According to PBEsol, fergusonite LuNbO4 in C2/c (+2.4% uniaxial strain along [100], other dimensions held) has an energy relative to the unstrained structure of 4.956 meV per atom and a uniaxial stress (tension positive) of 5.399 GPa.
At the r2SCAN+rVV10 level, SrCa2Zn2Si2 in R-3m shows a Re(ε) at 633 nm of 9.8 and an ε2 at 633 nm of 12.
At the r2SCAN with spin–orbit coupling level, holes in cubic zirconium oxysulfide shows a Seebeck coefficient S at T = 600 K and doping concentration 1e+18 cm⁻³ of 671 uV/K, a Seebeck coefficient S at T = 600 K and doping concentration 1e+19 cm⁻³ of 473 uV/K, a Seebeck coefficient S at T = 600 K and doping concentration 1e+20 cm⁻³ of 282 uV/K and a Seebeck coefficient S at T = 600 K and doping concentration 1e+21 cm⁻³ of 124 uV/K.
At the PBEsol level, Mn2Rh3Sb in P-3m1 (-1.5% (0001) biaxial strain) shows a D(E) averaged from about 0.2 eV below to about 0.2 eV above EF of 0.592 states/eV per atom, a spin polarisation of the electronic states near the Fermi level of -6.90 %, a maximum local spin moment of 3.716 Bohr magnetons, a spin-orbit-induced magnetic anisotropy energy (positive for an easy axis) of 0.066 meV per atom, a magnetocrystalline anisotropy energy per unit volume (positive values favor an easy axis) of 0.734 MJ/m³ and a local orbital moment on the most magnetic species of 0.021 Bohr magnetons.